Computed values

## hexagonal plutonium nickel arsenide (PuNiAs) (P6₃/mmc)
r²SCAN results
average Bader volume of Pu: 20.5 Å³
average Bader volume of Ni: 14.8 Å³
average Bader volume of As: 21.2 Å³

## LaPd6As4 (P-6m2)
r²SCAN results
average Bader volume of La: 20.8 Å³
average Bader volume of Pd: 16.9 Å³
average Bader volume of As: 17.1 Å³

## cubic cesium sodium terbium chloride (Cs₂NaTbCl₆) (Fm3̄m)
r2SCAN+rVV10 results
average Bader volume of Cs: 38.7 Å³
average Bader volume of Na: 8.5 Å³
average Bader volume of Tb: 15.1 Å³
average Bader volume of Cl: 33.6 Å³

## tetragonal Pt-Cu-Zn compound PtCu₂Zn (I4̄m2)
r²SCAN results
average Bader volume of Pt: 18.6 Å³
average Bader volume of Cu: 11.2 Å³
average Bader volume of Zn: 10.8 Å³

## tetragonal Zr-Nb-Ag compound ZrNbAg (P4/nmm)
r²SCAN results
average Bader volume of Zr: 16.5 Å³
average Bader volume of Nb: 20.6 Å³
average Bader volume of Ag: 20.6 Å³

## monoclinic sodium silver iodide (Na₅AgI₆) (C2/m)
r2SCAN+rVV10 results
average Bader volume of Na: 10.1 Å³
average Bader volume of Ag: 21.7 Å³
average Bader volume of I: 51.6 Å³

## Zr4RhGa (I422)
r²SCAN results
average Bader volume of Zr: 18.9 Å³
average Bader volume of Rh: 23.3 Å³
average Bader volume of Ga: 20.7 Å³

## PuO(CO3) (P63/mmc)
r2SCAN+U results
average Bader volume of Pu: 16.3 Å³
average Bader volume of C: 3.3 Å³
average Bader volume of O: 16.4 Å³

## cubic Mo-Cr-Fe compound MoCrFe₄ (F4̄3m)
r²SCAN results
average Bader volume of Mo: 16.4 Å³
average Bader volume of Cr: 11.9 Å³
average Bader volume of Fe: 12.1 Å³

## tetragonal Br5 Cl1 Cs2 Sn1 (I4mm)
r2SCAN+rVV10 results
average Bader volume of Cs: 37.1 Å³
average Bader volume of Sn: 14.1 Å³
average Bader volume of Br: 37.0 Å³
average Bader volume of Cl: 33.0 Å³

## NiB2O4 (C2/c)
r2SCAN+U results
average Bader volume of Ni: 8.6 Å³
average Bader volume of B: 1.2 Å³
average Bader volume of O: 10.7 Å³

## orthorhombic cesium lithium hafnium selenide (CsLiHfSe₃) (Cmcm)
r2SCAN+rVV10 results
average Bader volume of Cs: 35.8 Å³
average Bader volume of Li: 3.3 Å³
average Bader volume of Hf: 13.6 Å³
average Bader volume of Se: 35.7 Å³

## monoclinic yttrium zinc sulfide (Y₆Zn₂S₃) (C2/m)
r²SCAN results
average Bader volume of Y: 19.3 Å³
average Bader volume of Zn: 34.7 Å³
average Bader volume of S: 27.2 Å³

## monoclinic Au1 Br1 Cs3 I1 (P2₁/m)
r2SCAN+rVV10 results
average Bader volume of Cs: 40.7 Å³
average Bader volume of Au: 36.7 Å³
average Bader volume of I: 61.2 Å³
average Bader volume of Br: 47.3 Å³

## tetragonal Ta-Rh-Sn compound TaRh₆Sn (P4/mmm)
r²SCAN results
average Bader volume of Ta: 11.9 Å³
average Bader volume of Rh: 15.3 Å³
average Bader volume of Sn: 14.3 Å³

## triclinic C₁₈H₁₄Cl₄CuN₄O₁₀ (P1̄)
r2SCAN+rVV10 results
average Bader volume of Cu: 9.3 Å³
average Bader volume of C: 8.2 Å³
average Bader volume of O: 15.6 Å³
average Bader volume of N: 13.2 Å³
average Bader volume of H: 3.4 Å³
average Bader volume of Cl: 27.9 Å³

## orthorhombic F3 K2 Nb1 O2 (Pnma)
r²SCAN results
average Bader volume of K: 19.4 Å³
average Bader volume of Nb: 9.1 Å³
average Bader volume of O: 16.9 Å³
average Bader volume of F: 15.6 Å³

## hexagonal O12 Rb1 Se2 V3 (P6₃)
r²SCAN results
average Bader volume of Rb: 27.6 Å³
average Bader volume of V: 6.5 Å³
average Bader volume of Se: 15.7 Å³
average Bader volume of O: 14.3 Å³

## tetragonal V-Cu compound VCu₂ (I4/mmm)
r²SCAN results
average Bader volume of V: 11.2 Å³
average Bader volume of Cu: 12.8 Å³

## rhombohedral Bi2 Pb4 Se5 Te2 (R3̄m)
r2SCAN+rVV10 results
average Bader volume of Pb: 25.6 Å³
average Bader volume of Bi: 26.2 Å³
average Bader volume of Te: 41.5 Å³
average Bader volume of Se: 31.9 Å³

## monoclinic Cs1 Lu1 O7 P2 (P2₁/c)
r²SCAN results
average Bader volume of Cs: 36.6 Å³
average Bader volume of Lu: 11.9 Å³
average Bader volume of P: 2.8 Å³
average Bader volume of O: 17.1 Å³

## orthorhombic uranium nickel germanide (UNiGe) (Pnma)
r²SCAN results
average Bader volume of U: 20.6 Å³
average Bader volume of Ni: 14.5 Å³
average Bader volume of Ge: 18.6 Å³

## CaSi2O5 (P-1)
r²SCAN results
average Bader volume of Ca: 11.3 Å³
average Bader volume of Si: 2.7 Å³
average Bader volume of O: 13.2 Å³

## tetragonal barium gold fluoride (BaAu₂F₈) (I422)
r²SCAN results
average Bader volume of Ba: 24.9 Å³
average Bader volume of Au: 17.6 Å³
average Bader volume of F: 15.9 Å³

## rhombohedral B2 Ce1 O6 Sc1 (R3̄)
r2SCAN+U results
average Bader volume of Ce: 17.9 Å³
average Bader volume of Sc: 8.3 Å³
average Bader volume of B: 1.6 Å³
average Bader volume of O: 14.5 Å³

## monoclinic cesium actinium bismuth selenide (Cs₃AcBi₂Se₆) (C2/m)
r2SCAN+rVV10 results
average Bader volume of Cs: 38.6 Å³
average Bader volume of Bi: 24.6 Å³
average Bader volume of Ac: 26.2 Å³
average Bader volume of Se: 38.2 Å³

## trigonal Zr-Au-Bi compound Zr₁₀AuBi₆ (P3̄1m)
r²SCAN results
average Bader volume of Zr: 18.0 Å³
average Bader volume of Au: 28.4 Å³
average Bader volume of Bi: 31.2 Å³

## orthorhombic Rh-Pt compound Rh₃Pt₅ (Cmmm)
r²SCAN results
average Bader volume of Rh: 13.5 Å³
average Bader volume of Pt: 15.5 Å³

## monoclinic calcium hafnium zirconium nitride (CaHf₂Zr₃N₆) (C2/m)
r²SCAN results
average Bader volume of Ca: 10.3 Å³
average Bader volume of Hf: 11.2 Å³
average Bader volume of Zr: 11.6 Å³
average Bader volume of N: 13.1 Å³

## LaMgCd2 (Fm-3m)
r²SCAN results
average Bader volume of La: 24.4 Å³
average Bader volume of Mg: 9.3 Å³
average Bader volume of Cd: 34.2 Å³

## trigonal sodium calcium neptunium chloride (NaCaNpCl₆) (P3̄1c)
r2SCAN+U results
average Bader volume of Na: 10.2 Å³
average Bader volume of Ca: 13.1 Å³
average Bader volume of Np: 21.4 Å³
average Bader volume of Cl: 35.6 Å³

## orthorhombic dysprosium copper germanide (Dy₃Cu₄Ge₄) (Immm)
r²SCAN results
average Bader volume of Dy: 16.3 Å³
average Bader volume of Cu: 14.4 Å³
average Bader volume of Ge: 21.1 Å³